Simulation summary

Compound & Symmetry & System & Theory & Result \\
\hline
KSc$_3$In$_2$Se$_6$ & C2/m & start: r²SCAN & G0W0@r2SCAN & lowest direct r2SCAN+G0W0 bandgap 1.79 eV; difference between the direct and fundamental band gaps (G0W0 from r2SCAN) 0.29 eV \\
ZnNi3(P2O7)2 & P21/c & - & r2SCAN+U & O 2p orbital occupancy per atom 5.1; DOS-weighted average of E − E$_{VBM}$ over occupied O 2p states -3.29 eV \\
LiRh$_2$In & Fm$\bar{3}$m & - & DFT-PBEsol & min. optical phonon freq. at Γ (imag. as negative) 142.7 1/cm \\
Ba$_2$Ni$_2$CuN$_2$ & Cmce & - & DFT-r2SCAN & maximum local spin magnetic moment μ$_{spin}$ within a sphere 0.47 Bohr magnetons \\